Simulation summary

| Formula | Space group | Method | Remark | Result |
|---|---|---|---|---|
| Hg2Zn3S3Se2 | R3m, rhombohedral | DFT-PBE | - | cell volume V (hexagonal axes, 30 atoms) 724.0 Å³ |
| Ti6Al2H | Fm-3m, cubic | DFT-r2SCAN | - | volume of the conventional unit cell 532.8 Å³; number of atoms in the cell 36 |
| titanium orthosilicate (TiSiO4) | Cmmm, orthorhombic | SevenNet-l3i5 (machine-learned potential) | - | cell volume 112.0 Å³; number of atoms in the cell 12 |
| SrAg2GaAl | Imm2, orthorhombic | DFT-HSE06 | - | unit cell volume (10 atoms) 225.6 Å³ |
| KInThCl6 | P-62c, hexagonal | r2SCAN+rVV10 | - | volume of the conventional unit cell 470.5 Å³; number of formula units Z 2 |
| MnCo2Pt9 | P4/mmm, tetragonal | DFT-HSE06 | - | unit cell volume 177.2 Å³; number of atoms in the cell 12 |
| VSbO2Se2 | Cmmm, orthorhombic | MACE-MPA-0 (machine-learned potential) | - | unit cell volume 215.8 Å³; number of formula units Z 2 |
| Hg3Te2At2 | I213, cubic | r2SCAN+rVV10 | - | unit cell volume 1037 Å³; number of atoms in the cell 28 |
| Sr3Pt3Ga | C2/m, monoclinic | DFT-r2SCAN | - | unit-cell volume 695.5 Å³; number of atoms in the cell 28; volume per atom 24.84 Å³ |
| Fe3Al2Si3O12 | Ia-3d, cubic | HSEsol | - | volume of the conventional unit cell (160 atoms) 1496 Å³; volume per atom 9.350 Å³ |
| Ti5Mo2Zn2C6 | R-3m, rhombohedral | DFT-r2SCAN | - | unit-cell volume (hexagonal axes, Z = 3) 505.8 Å³ |
| FeNiAl2 | Pmmm, orthorhombic | DFT-r2SCAN | - | unit cell volume 48.76 Å³; number of atoms in the cell 4 |
| SnSi6C | P3m1 | DFT-HSE06 | - | unit cell volume (Z = 1) 152.6 Å³; volume per atom 19.08 Å³ |
| Hg6MgS2Se5 | R3m | vdW-DF2 | - | unit cell volume (hexagonal axes) 1340 Å³; number of atoms in the cell 42 |
| jalpaite Ag3CuS2 | - | DFT-r2SCAN | - | unit cell volume 879.8 Å³; number of atoms in the cell 48 |
| Cs6CdCl8 | Fm-3m, cubic | r2SCAN+rVV10 | - | volume of the conventional unit cell (Z = 4) 2497 Å³ |
| Ag3SbTe4 | C2/m, monoclinic | r2SCAN+rVV10 | - | unit cell volume (Z = 2) 418.7 Å³ |
| HfTiS4 | P21/m, monoclinic | MACE-MPA-0 (machine-learned potential) | - | unit-cell volume 229.3 Å³; number of atoms in the cell 12 |
| SrAl2As2 | R-3m | r2SCAN+rVV10 | - | unit cell volume (hexagonal axes) 368.4 Å³; number of formula units Z 3 |
| Cr4SnTe8 | R-3m, rhombohedral | r2SCAN+rVV10 | - | unit-cell volume (hexagonal axes) 1120 Å³; number of atoms in the cell 39 |
| MgSnCl6 | P312, trigonal | DFT-HSE06 | - | volume of the unit cell (Z = 1) 188.2 Å³ |
| Ni9ZnBi2 | P4/mmm | DFT-HSE06 | doubtful | volume of the conventional unit cell (Z = 1) 155.5 Å³ |
| In2AlSbAs2 | Imm2, orthorhombic | WC | - | cell volume V (12 atoms) 346.1 Å³; volume per atom 28.84 Å³ |
| CuAlF5 | Pmma, orthorhombic | DFT-r2SCAN | - | unit-cell volume 155.7 Å³; number of formula units Z 2; volume per atom 11.12 Å³ |
| TlAgF3 | I4/mcm, tetragonal | DFT-r2SCAN | - | conventional cell volume (Z = 4) 329.4 Å³; volume per atom 16.47 Å³ |
| In2NP | P-6m2, hexagonal | rev-vdW-DF2 | - | unit cell volume 87.36 Å³; number of atoms in the cell 4 |
| Hf3In2Ga | P63/mmc, hexagonal | DFT-r2SCAN | - | cell volume 255.4 Å³; number of formula units Z 2 |
| BaNi2As2 | C2/m, monoclinic | DFT-PBEsol | - | volume of the conventional unit cell (10 atoms) 194.6 Å³ |
| WMoS6 | Pmma, orthorhombic | DFT-PBE | - | cell volume V 525.5 Å³; number of atoms in the cell 16 |
| Nb3W3Mo3MnFe2 | Imm2, orthorhombic | SevenNet-0 (machine-learned potential) | - | volume of the unit cell (Z = 2) 368.0 Å³ |
| Cd3SeTe2 | P3m1, trigonal | DFT (LDA) | - | unit cell volume 183.9 Å³; number of formula units Z 1; volume per atom 30.65 Å³ |
| NiGeC | F-43m, cubic | DFT-r2SCAN | - | unit cell volume 140.0 Å³; number of formula units Z 4 |